Computed values

orthorhombic Mo2MnB2 in #71; r²SCAN; density 8.44 g/cm³
tetragonal Ba2FeO4 in #139; r²SCAN; density 6.28 g/cm³; energy above competing phases 15 meV/atom; cohesive energy 5.31 eV/atom; states at Fermi level 0.11 per eV per atom